Simulation summary

When the Sn(100)/ZrSiO4(100) (zircon type) interface is calculated with r²SCAN+rVV10, the interfacial distance is 2.17 Å.

When Ni(111) on LaOBr(001) (matlockite structure) is calculated with r²SCAN+rVV10, the interfacial distance is 2.38 Å.

We ran r²SCAN+rVV10 on the CoAl(110)/SrO-terminated SrTiO3(001) (cubic perovskite type) interface and found that its interfacial distance is 2.62 Å.

We ran r²SCAN+rVV10 on Au(111) on NaCl(001) (rock salt structure) and found that its interfacial distance is 3.18 Å.

We ran r²SCAN+rVV10 on the Ag(111)/HfO2(111) (baddeleyite structure) interface and found that its interfacial distance is 2.21 Å.

When CoAl(110) on Sr-ended SrZrO3(101) (orthorhombic perovskite structure) is calculated with r²SCAN+rVV10, the interfacial distance is 2.36 Å.

When Pt(111) on ZrSiO4(101) (zircon structure) is calculated with r²SCAN+rVV10, the interfacial distance is 2.34 Å.